Computed values

| Compound | Symmetry | Functional | Result |
|---|---|---|---|
| rhombohedral LiV₃O₆ | R3̄ | DFT-r2SCAN | volume of the unit cell (hexagonal axes) 569.4 Å³; number of formula units Z 6 |
| tetragonal WSe₃ | P4/ncc | PBE+D3(BJ) | volume of the unit cell (16 atoms) 446.6 Å³ |
| monoclinic CsRbK₂Pt₂Te₄ | C2 | DFT-PBEsol | volume of the unit cell 677.3 Å³; number of formula units Z 2; volume per atom 33.87 Å³ |
| orthorhombic CuFeO₂ | Pna2₁ | r2SCAN+rVV10 | volume of the unit cell 182.2 Å³; number of atoms in the cell 16 |
| orthorhombic Sr₂LaAlO₅ | Fmmm | DFT-r2SCAN | volume of the unit cell (Z = 8) 1032 Å³ |
| double perovskite Sr2AlTaO6 | Fm-3m | WC | volume of the unit cell 471.9 Å³; number of formula units Z 4 |
| hexagonal Ti₅CuBi₃ | P6₃/mcm | DFT-r2SCAN | volume of the unit cell 336.2 Å³; number of formula units Z 2; volume per atom 18.68 Å³ |
| Pb2GeSi7 | R3m | PET-OMAD-S (machine-learned potential) | volume of the unit cell (hexagonal axes) 711.0 Å³; number of atoms in the cell 30; volume per atom 23.70 Å³ |
| tetragonal ZnSe | P4₂/mnm | DFT-PBE | volume of the unit cell (Z = 4) 198.3 Å³ |
| monoclinic ScMo₃Mn₈Al₆C₆ | Cm | DFT-r2SCAN | volume of the unit cell (Z = 2) 578.4 Å³; volume per atom 12.05 Å³ |
| trigonal GaAlAs₂ | P3m1 | DFT-PBE | volume of the unit cell 94.56 Å³; number of formula units Z 1 |
| monoclinic Ca₅Ni₂ | C2/c | DFT-r2SCAN | volume of the unit cell (Z = 4) 803.6 Å³; volume per atom 28.70 Å³ |
| tetragonal Ca₃Hf₃Ge₂C₂ | P4̄m2 | PET-MAD-S 1.6 (machine-learned potential) | volume of the unit cell 195.0 Å³; number of formula units Z 1 |
| BiTaO5 | Cc | DFT-r2SCAN | volume of the unit cell (Z = 4) 356.7 Å³ |
| tetragonal Co₂Ni₉As | P4/mmm | CHGNet 0.3.0 (machine-learned potential) | volume of the unit cell (12 atoms) 132.5 Å³ |
| ScPtGe2As5 | P-1 | r2SCAN+rVV10 | volume of the unit cell (36 atoms) 775.1 Å³ |